Within r2SCAN+rVV10, Mo$_{2}$RbCs$_{3}$S$_{8}$ in P$\bar{3}$m1 is found to have an electron band mass of 1.90 m₀.
Within r2SCAN+rVV10, AgLaBaSe$_{3}$ in Pnma is found to have an electron band mass of 1.00 m₀.
C$_{8}$H$_{7}$BrN$_{4}$ in Pca2$_{1}$ was studied in r2SCAN+rVV10, where its electron band mass equals 6.20 m₀.
Within DFT-r2SCAN, CsRbHOI in Cm is found to have an electron band mass of 0.38 m₀.
Within DFT-r2SCAN, GaScZn$_{3}$BaO$_{7}$ in P6$_{3}$mc is found to have an electron band mass of 0.36 m₀.
Within DFT-r2SCAN, HfCdRbF$_{7}$ in Cmcm is found to have an electron band mass of 0.59 m₀.
Zn$_{2}$MgSSe$_{2}$ in I$\bar{4}$m2 was studied in PBEsol+D3, where its electron band mass equals 0.15 m₀.
Within DFT-r2SCAN, SiN$_{2}$ in Pa$\bar{3}$ is found to have an electron band mass of 0.67 m₀.
Within DFT-r2SCAN, UCa$_{2}$S$_{4}$ in Pbam is found to have an electron band mass of 3.10 m₀.
CrBi$_{2}$TlO$_{6}$ in R3 was studied in r2SCAN+U, where its electron band mass equals 0.73 m₀.
Within DFT-r2SCAN, ZrCdCs$_{2}$O$_{4}$ in I$\bar{4}$ is found to have an electron band mass of 0.50 m₀.
Tl3CeY2Se6 in C2/m was studied in r2SCAN+rVV10, where its electron band mass equals 7.10 m₀.
Within revTPSS, an ultrathin sheet of Ge$_{2}$Bi$_{2}$Se$_{5}$ is found to have an electron band mass of 0.12 m₀.
Within DFT-r2SCAN, ZnMg$_{2}$O$_{3}$ in Cmc2$_{1}$ is found to have an electron band mass of 0.34 m₀.
GaCa$_{6}$N$_{5}$ in P6$_{3}$/mcm was studied in DFT-r2SCAN, where its electron band mass equals 0.40 m₀.
Within DFT-r2SCAN, Pd$_{3}$Sr$_{2}$O$_{8}$ in C2/m is found to have an electron band mass of 2.30 m₀.